DFT results

1. gadolinium palladium arsenide (GdPd3As2) (C2/m): r2SCAN unit cell volume (Z = 6) 644.0 Å³, volume per atom 17.89 Å³
2. Sc5ZnSb3 (P63/mcm): PBEsol unit cell volume (Z = 2) 371.9 Å³
3. intermetallic AgInSn (I4mm): r2SCAN unit cell volume 137.6 Å³, number of atoms in the cell 6
4. LuAsO4 (I41/amd): r2SCAN unit cell volume 303.6 Å³, number of atoms in the cell 24
5. CaYAsS (R3m): PBEsol unit cell volume (hexagonal axes, Z = 3) 280.3 Å³
6. InGa2N3 (R3): PBEsol unit cell volume (hexagonal axes, Z = 6) 456.1 Å³
7. Na2SnTeO6 (P21/c): r2SCAN+rVV10 unit cell volume 226.0 Å³, number of formula units Z 2
8. intermetallic WMoCo8Al2 (P3m1): r2SCAN (remark: doubtful) unit cell volume 145.3 Å³, number of formula units Z 1, volume per atom 12.10 Å³
9. Ir2PtAl4 (R-3m): PBEsol unit cell volume (hexagonal axes) 312.4 Å³, number of atoms in the cell 21, volume per atom 14.88 Å³
10. TaNb2Cr2Mo (Cmmm): HSE06 unit cell volume 183.7 Å³, number of atoms in the cell 12
11. Ti2TaC3 (C2/c): r2SCAN unit cell volume 251.5 Å³, number of atoms in the cell 24, volume per atom 10.48 Å³
12. intermetallic CrPd2Zn (Fmmm): MACE-MPA-0 (machine-learned potential) unit cell volume (16 atoms) 238.2 Å³
13. ordered Al0.5Ga1.5Te3 (P1): B3LYP unit cell volume 350.4 Å³, number of atoms in the cell 10, volume per atom 35.04 Å³
14. inverse Heusler Fe2GeRu: r2SCAN unit cell volume 201.8 Å³, number of atoms in the cell 16, volume per atom 12.61 Å³
15. AsBiCd3 (Cmme): AM05 (remark: doubtful: it relaxed to a cell whose proportions differ from the given one's by over 8%) unit cell volume (20 atoms) 551.3 Å³
16. Ruddlesden-Popper MnO4Sr2: PET-OMat-S (machine-learned potential) unit cell volume 187.3 Å³, number of atoms in the cell 14
17. F3Li3MoSe3 (R3): HSE06 unit cell volume (hexagonal axes) 505.8 Å³, number of formula units Z 3
18. beryllium zinc telluride (Be3ZnTe4) (P-43m): SevenNet-0+D3(BJ) (machine-learned potential) unit cell volume 185.3 Å³, number of formula units Z 1
19. ruthenium germanide (Ru2Ge3) (P-4c2): HSE06 unit cell volume 300.6 Å³, number of atoms in the cell 20
20. NaCl-type HNa: r2SCAN unit cell volume (Z = 4) 110.2 Å³, volume per atom 13.77 Å³
21. Br2Xe (I4/mmm): rVV10 unit cell volume (6 atoms) 259.9 Å³
22. Al3GaP3Sb (R3m): PBEsol unit cell volume (hexagonal axes) 535.7 Å³, number of formula units Z 3
23. sodium magnesium arsenide (NaMgAs) (P4/nmm): PET-MAD-S 1.6 (machine-learned potential) unit cell volume 136.3 Å³, number of atoms in the cell 6, volume per atom 22.72 Å³
24. intermetallic TiAgIn (F-43m): HSE06 unit cell volume 248.9 Å³, number of atoms in the cell 12